Calculated properties

We ran r2SCAN on Nb3Co2NiSi3 (space group P3m1) (-1% axial strain in the [0001] direction) and found that its calculated VBM–CBM gap is 0.0 eV.